AgAuIn2Se4 (silver gold indium selenide) (#82) by PET-OMat-S (machine-learned potential) -> unit cell volume 460.6 Å³, number of formula units Z 2, volume per atom 28.79 Å³
Ba2Al2O5 (barium aluminum oxide) (#123) by MACE-MPA-0 (machine-learned potential) -> conventional cell volume (Z = 1) 123.8 Å³, volume per atom 13.76 Å³
V-W-Pd compound VWPd2 (#65) by TPSS -> volume of the conventional unit cell 115.8 Å³, number of formula units Z 2
Pd-Ni compound PdNi7 (#12) by EAM (force field) -> unit-cell volume 183.4 Å³, number of atoms in the cell 16, volume per atom 11.46 Å³
Pt3CuSi6 (R-3m) by BEEF-vdW -> volume of the unit cell (hexagonal axes, 30 atoms) 486.1 Å³
AuCoTe2 (P63/mmc) by HSE -> conventional cell volume (Z = 2) 196.7 Å³
TaNb2N3 (Immm) by MACE-MPA-0 (machine-learned potential) -> cell volume (Z = 2) 134.3 Å³
AgAuBr4 (silver gold bromide) (#15) by r2SCAN+rVV10 -> unit cell volume 664.8 Å³, number of formula units Z 4
phi-AgIn2 by r²SCAN -> volume of the unit cell 268.9 Å³, number of formula units Z 4, volume per atom 22.41 Å³
LaLuO2S (P3m1) by SevenNet-l3i5 (machine-learned potential) -> volume of the unit cell (5 atoms) 107.8 Å³
Mg-Ru-In compound MgRuIn (#38) by r2SCAN+D3(BJ)-ATM -> volume of the unit cell 202.0 Å³, number of formula units Z 4
CaBiBO4 (#12) by r²SCAN -> cell volume V (28 atoms) 378.2 Å³
Mo2Re2SSe7 (P3m1) by r2SCAN+D3(BJ) -> unit cell volume (12 atoms) 239.3 Å³
BaAl2Te4 (barium aluminum telluride) (#97) by GGA-PBEsol -> cell volume V (Z = 2) 475.7 Å³
spinel-type K2Hg(CN)4 by BEEF-vdW -> unit-cell volume 2240 Å³, number of atoms in the cell 88, volume per atom 25.46 Å³
Hf3Si3N8 (#146) by PET-MAD-S 1.6 (machine-learned potential) -> cell volume (hexagonal axes, Z = 3) 486.4 Å³, volume per atom 11.58 Å³
Hf2ZrCo3 (P4/mmm) by r²SCAN -> unit-cell volume (Z = 1) 96.66 Å³
MnHfTiO5 (Cmc21) by GGA-PBE -> unit cell volume 414.4 Å³, number of atoms in the cell 32
C14H10Cu2N6O (#7) by r2SCAN+rVV10 -> volume of the unit cell (66 atoms) 759.7 Å³
Li-In compound Li3In (#139) by r²SCAN -> volume of the unit cell (Z = 2) 148.3 Å³, volume per atom 18.54 Å³
Rb2CuAuCl6 (rubidium copper gold chloride) (#139) by HSE -> conventional cell volume 571.5 Å³, number of atoms in the cell 20
K3(CO3)F (#167) by GGA-PBE -> volume of the unit cell (hexagonal axes, Z = 6) 818.9 Å³, volume per atom 17.06 Å³
Hf2ZrSe5S (Cm) by PET-MAD-S 1.6 (machine-learned potential) -> unit-cell volume (Z = 2) 450.9 Å³
Li2Y2MgHfZr3N8 (#156) by GGA-PBEsol -> unit cell volume 197.2 Å³, number of formula units Z 1
AuGa2 (Fm-3m) by WC -> unit-cell volume 228.2 Å³, number of formula units Z 4
Hf-Ti-In-Al compound HfTiInAl (#139) by PET-OMAD-S (machine-learned potential) -> unit cell volume 294.4 Å³, number of formula units Z 4
HfSe2 (hafnium selenide) (#227) by r²SCAN -> unit-cell volume (Z = 16) 1249 Å³
Pt-Ag-Zn compound Pt2AgZn (#25) by GGA-PBEsol -> unit cell volume 59.98 Å³, number of formula units Z 1, volume per atom 15.00 Å³
CuSb4AlTe8 (#12) by rev-vdW-DF2 -> volume of the unit cell 827.1 Å³, number of atoms in the cell 28
Ge4Si (#12) by r²SCAN -> cell volume V 444.4 Å³, number of formula units Z 4, volume per atom 22.22 Å³
OsGe (osmium germanide) (#198) by HSE -> volume of the conventional unit cell (Z = 4) 116.2 Å³
Nb-Ru compound Nb3Ru (#71) by r²SCAN -> conventional cell volume 134.2 Å³, number of formula units Z 2, volume per atom 16.78 Å³